First-principles data

Formula  Space group  Case  Method  Remark  Result
KBe4(BO3)3  P2/c  -  r2SCAN  -  elastic constant C11 174 GPa; elastic constant C12 59.4 GPa; elastic constant C13 97.9 GPa; elastic constant C22 327 GPa; elastic constant C23 72.5 GPa; elastic constant C33 185 GPa
LiAuMoO4  I-4, no. 82  -  SevenNet-0 (machine-learned potential)  -  lowest optical phonon frequency at Γ (imaginary shown as negative) -79.99 cm-1
C11H15CuCl2N2O2  P1, no. 1  P = 2 GPa  HSE06+D3(BJ)  -  calculated bandgap energy 1.49 eV
α-TaO(PO4)  -  T = 600 K  r2SCAN  -  third-order force as a percentage of the second-order force for classical thermal displacements 17; percentage contribution of four-phonon processes to the scattering of heat-carrying phonons 20; percentage of κ_lat carried by phonon coherences 7
FeNi5Al2  Pbam, no. 55  -  r2SCAN with spin–orbit coupling  -  spin part of the magnetisation 0.53 T
MnSbS2Br  C2/m, no. 12  T = 300 K  r2SCAN+rVV10  -  lattice thermal conductivity 1.5 W/m-K; kL (no isotope scattering) 1.5 W/m-K; κL at 100 nm grain size 1.2 W/m-K; phonon thermal diffusivity 0.90 mm²/s; isochoric heat capacity per unit volume 1.71 MJ/(m³ K); heat-capacity-weighted phonon–phonon linewidth in per cent of frequency 4.7
HfSiC2  P63mc  -  TPSS  -  calculated smallest valence-to-conduction band gap at the same k-point 1.068 eV
CsW3Cl9  P-3  -  HSE06  -  calculated direct gap Eg^dir 1.49 eV
Cs3F2Br  P-3m1  -4.5% biaxial strain in the (10-10) plane, other dimensions held  PBEsol  -  lowest optical phonon frequency at Γ (imaginary shown as negative) 48.05 cm-1; ⟨ε∞⟩ 2.771; n∞ (orientational average) 1.665
KAl3GeAs2  Ama2, no. 40  -  HSE06  -  cell volume per atom 25.3 A^3/atom
Ba3Se2S  C2/c, no. 15  -  r2SCAN+rVV10  -  first moment of the normalized barium partial phonon density of states 88 cm-1; first moment of the normalized selenium partial phonon density of states 112 cm-1; first moment of the normalized sulfur partial phonon density of states 168 cm-1
MgMn2WO6  P2_1/c, no. 14  T = 300 K  r2SCAN+U  -  a-axis phonon thermal conductivity κph 2.2 W/m-K; lattice thermal conductivity along the b axis 2.2 W/m-K; lattice thermal conductivity κl in the c direction 2.7 W/m-K
CaVSiO5  C2/c  -  r2SCAN+U  -  elastic constant C46 24.3 GPa
Ag2Rh3Zn  P4/mmm, no. 123  -  PBEsol  without LO-TO splitting  highest-frequency Γ mode without LO–TO splitting 246 cm-1
ScCu2  I4/mmm  -  r2SCAN  -  vibrational contribution to the free energy at 50 K 30 meV atom⁻¹; vibrational contribution to the free energy at 100 K 26 meV atom⁻¹; vibrational contribution to the free energy at 200 K 7 meV atom⁻¹; vibrational contribution to the free energy at 298 K -23 meV atom⁻¹; vibrational contribution to the free energy at 600 K -159 meV atom⁻¹; vibrational contribution to the free energy at 1000 K -398 meV atom⁻¹
Zr5C2N3  I4/mmm, no. 139  -  SOGGA  -  mean density of states in a window of roughly ±0.2 eV centred on EF 0.276 states/eV per atom